First-principles data

r²SCAN predicts that CdCuSe4Zn2 in I-42m has a unit cell volume of 376.0 Å³ and a number of atoms in the cell of 16.

GGA-PBEsol predicts that InCuAsO4 in I-4 has a cell volume V of 196.4 Å³ and a number of atoms in the cell of 14.

r²SCAN+rVV10 predicts that RbNaNb2Se4 in P-3m1 has a unit-cell volume of 175.2 Å³ and a number of formula units Z of 1.

r²SCAN+SOC predicts that CTiV in I-42d has a volume of the conventional unit cell of 287.9 Å³ and a number of atoms in the cell of 24.

r²SCAN gives LiO8SbTa2 in Cmmm a unit cell volume of 271.9 Å³ and a number of formula units Z of 2.

GGA-PBEsol predicts that PtAg5 in Pm has a conventional cell volume of 97.92 Å³ and a number of formula units Z of 1.

r²SCAN predicts that Co4FeGa2Mn in R-3m has a cell volume (hexagonal axes, 24 atoms) of 274.6 Å³.

BEEF-vdW predicts that BaO6SrZr2 in R3m has a unit cell volume (hexagonal axes) of 449.0 Å³, a number of formula units Z of 3 and a volume per atom of 14.97 Å³.

GGA-PBEsol gives O6SiSrTe in P-6c2 a unit cell volume of 230.7 Å³ and a number of formula units Z of 2.

PET-OMat-S (machine-learned potential) gives cubic strontium fluoride a cell volume (Z = 4) of 201.8 Å³ and a volume per atom of 16.82 Å³.

PET-OMat-S (machine-learned potential) gives Fe6Co2NiPd3 in C2/m a unit cell volume of 303.4 Å³, a number of formula units Z of 2 and a volume per atom of 12.64 Å³.

r²SCAN+rVV10 gives Bi2F4O in Cmcm a unit cell volume of 410.8 Å³ and a number of formula units Z of 4.

r²SCAN predicts that As2O29Th16 in I-42m has a cell volume V (Z = 2) of 1503 Å³.

RPBE gives pyrite-type MnTe2 in Pa-3 a unit cell volume of 338.6 Å³ and a number of formula units Z of 4.

HSE gives Ge2NbSi4V2 in Fmm2 a unit cell volume of 496.1 Å³ and a number of atoms in the cell of 36.

r²SCAN predicts that La2Rh in R-3m has a unit cell volume (hexagonal axes) of 289.0 Å³, a number of formula units Z of 3 and a volume per atom of 32.12 Å³.